DFT results

a-C<sub>9</sub>Si<sub>91</sub> (2.411 g/cc) by r2SCAN+rVV10 (remark: a learned potential made the glass) → elastic modulus 128.811 GPa, mean bond length 2.282 Å, energy of formation from the elements 0.282 eV per atom, p -0.253 GPa
intermetallic La<sub>3</sub>Ni<sub>7</sub>Ru<sub>2</sub> (R-3m, #166) by r2SCAN → Young's modulus E 118 GPa, Poisson's ratio ν 0.35, density 9.15 g/cc, bulk modulus 131 GPa, Pugh's ratio B/G 2.99
amorphous Si59H28C13 at 1.970 g/cm³ by r2SCAN+rVV10 (remark: a learned potential made the glass) → elastic modulus 75.760 GPa, mean bond length 2.255 Å, energy of formation from the elements 0.180 eV per atom, p -0.807 GPa
amorphous Si71B22H7 at 2.265 g/cm³ by r2SCAN+rVV10 (remark: a learned potential made the glass) → elastic modulus 121.790 GPa, ⟨CN⟩ 4.320, mean bond length 2.207 Å, energy of formation from the elements 0.283 eV per atom, p -1.123 GPa
a-B<sub>76</sub>N<sub>24</sub> (2.393 g/cc) by r2SCAN+rVV10 (remark: a learned potential made the glass) → elastic modulus 315.265 GPa, ⟨CN⟩ 4.505, mean bond length 1.684 Å, energy of formation from the elements -0.249 eV per atom, p -4.357 GPa